{"formula": "Al2NiS4", "sg": "P-3m1, #164", "xc": "r²SCAN+rVV10", "cell volume (7 atoms) [Å³]": 135.3, "volume per atom [Å³]": 19.33}